{"compound": "Sr2ZnO3", "space_group": "Pnma", "system": "(001) surface, ending in Sr over O, from the bulk band edges", "method": "DFT (r2SCAN)", "surface EA [eV]": 0.46}